Computed values

At the r²SCAN+rVV10 level, Ba6TeS5 (C2/m) shows a vibrational entropy (50 K) of 74 J/(mol K), a vibrational entropy (100 K) of 202 J/(mol K), a vibrational entropy (200 K) of 380 J/(mol K), a vibrational entropy (298 K) of 494 J/(mol K), a vibrational entropy (600 K) of 700 J/(mol K) and a vibrational entropy (1000 K) of 852 J/(mol K).
At the DFT-r2SCAN level, RhSbTe (P213) shows a vibrational entropy (50 K) of 8.7 J/(mol K), a vibrational entropy (100 K) of 33.3 J/(mol K), a vibrational entropy (200 K) of 74.7 J/(mol K), a vibrational entropy (298 K) of 102.3 J/(mol K), a vibrational entropy (600 K) of 153.3 J/(mol K) and a vibrational entropy (1000 K) of 191.1 J/(mol K).
At the r²SCAN+rVV10 level, C6H12MnN8O2 (No. 15) shows a vibrational entropy (50 K) of 46 J/(mol K), a vibrational entropy (100 K) of 128 J/(mol K), a vibrational entropy (200 K) of 264 J/(mol K), a vibrational entropy (298 K) of 377 J/(mol K), a vibrational entropy (600 K) of 650 J/(mol K) and a vibrational entropy (1000 K) of 916 J/(mol K).
According to r²SCAN+rVV10, Ba2AgSb (No. 225) has a vibrational entropy (50 K) of 53.2 J/(mol K), a vibrational entropy (100 K) of 110.4 J/(mol K), a vibrational entropy (200 K) of 176.0 J/(mol K), a vibrational entropy (298 K) of 215.2 J/(mol K), a vibrational entropy (600 K) of 284.8 J/(mol K) and a vibrational entropy (1000 K) of 335.6 J/(mol K).
According to DFT-r2SCAN, KAgP2O6 (No. 14) has a vibrational entropy (50 K) of 31 J/(mol K), a vibrational entropy (100 K) of 80 J/(mol K), a vibrational entropy (200 K) of 160 J/(mol K), a vibrational entropy (298 K) of 223 J/(mol K), a vibrational entropy (600 K) of 360 J/(mol K) and a vibrational entropy (1000 K) of 476 J/(mol K).
At the DFT-r2SCAN level, ThCr2Si2-type SrCo2Si2 shows a vibrational entropy (50 K) of 8.0 J/(mol K), a vibrational entropy (100 K) of 33.0 J/(mol K), a vibrational entropy (200 K) of 85.5 J/(mol K), a vibrational entropy (298 K) of 126.5 J/(mol K), a vibrational entropy (600 K) of 207.5 J/(mol K) and a vibrational entropy (1000 K) of 269.5 J/(mol K).
At the r²SCAN+rVV10 level, Mg2Ga2Se4S (No. 164) shows a vibrational entropy (50 K) of 33.3 J/(mol K), a vibrational entropy (100 K) of 99.9 J/(mol K), a vibrational entropy (200 K) of 215.1 J/(mol K), a vibrational entropy (298 K) of 295.2 J/(mol K), a vibrational entropy (600 K) of 446.4 J/(mol K) and a vibrational entropy (1000 K) of 559.8 J/(mol K).
At the r²SCAN+rVV10 level, Ba2MnSe3 (No. 62) shows a vibrational entropy (50 K) of 37.8 J/(mol K), a vibrational entropy (100 K) of 103.2 J/(mol K), a vibrational entropy (200 K) of 193.2 J/(mol K), a vibrational entropy (298 K) of 250.2 J/(mol K), a vibrational entropy (600 K) of 353.4 J/(mol K) and a vibrational entropy (1000 K) of 429.6 J/(mol K).